Calculated properties

Within r2SCAN with HSE06 band edges, a Va_Si center in 10H-silicon carbide (P3m1) (site 1b at 1/3 2/3 0.1) is found to have a zero phonon line (electron capture at charge +2) of 1.59 eV, a relaxation energy (electron capture at charge +2) of 0.34 eV, a mean phonon energy (electron capture at charge +2) of 96 meV, a lower bound on the Huang Rhys factor (electron capture at charge +2) of 3.5, a classical barrier to nonradiative capture (electron capture at charge +2) of 1.14 eV and an emission peak if radiative (electron capture at charge +2) of 1.25 eV.
Negative charge carriers (e⁻) in orthorhombic indium gallium zinc oxide (ZnInGaO₄) (Cmcm) was studied in HSE06+SOC, where its highest power factor over relaxation time (300 K) equals 2.0 ×10¹⁰ W/(m K² s), its highest power factor over relaxation time (600 K) equals 5.7 ×10¹⁰ W/(m K² s) and its highest power factor over relaxation time (900 K) equals 10 ×10¹⁰ W/(m K² s).
Within r²SCAN, a (111) slab of cubic Laves phase GdRh₂ (terminated by Rh over Gd) is found to have a work function of 3.22 eV.
triclinic C₁₆H₁₃NO (P1̄) was studied in r2SCAN+rVV10, where its electrons per atom (filled shells, C 2p) equals 2.8, its band centre from the valence band top (filled shells, C 2p) equals -5.06 eV, its electrons per atom (filled shells, H 1s) equals 0.7, its band centre from the valence band top (filled shells, H 1s) equals -6.01 eV, its electrons per atom (filled shells, O 2p) equals 4.7 and its band centre from the valence band top (filled shells, O 2p) equals -3.85 eV.
amorphous Si₂₇.₂Ba₆.₁B₂.₅O₆₄.₂ was studied in r2SCAN+rVV10 (remark: a learned potential made the glass), where its mean Born charge (B) equals 2.13 e, its mean Born charge (Ba) equals 2.57 e, its mean Born charge (O) equals -1.67 e and its mean Born charge (Si) equals 3.18 e.
Hf2Ir5InB2 (P4/mbm) was studied in r2SCAN, with independent particles, where its film's extinction coefficient k at 193 nm equals 2.33, its film's refractive index n at 193 nm equals 2.11 and its thickness for an optical density of 3 at 193 nm equals 45 nm.
hexagonal molybdenum chromium gallium carbide (MoCrGaC) (P6̄m2) was studied in r²SCAN, where its states at the Fermi level per eV per atom of its element (Mo 4d) equals 0.62, its states at the Fermi level per eV per atom of its element (Cr 3d) equals 0.62, its states at the Fermi level per eV per atom of its element (Ga 4s) equals 0.014, its states at the Fermi level per eV per atom of its element (Ga 4p) equals 0.12 and its states at the Fermi level per eV per atom of its element (C 2p) equals 0.068.
Within r²SCAN, orthorhombic Ti-Ni-Pd-Pt compound TiNiPd₂Pt₂ (Pmc2₁) is found to have an electrons per atom (filled shells, Pt 5d) of 9.0 and a band centre from the Fermi level (filled shells, Pt 5d) of -3.72 eV.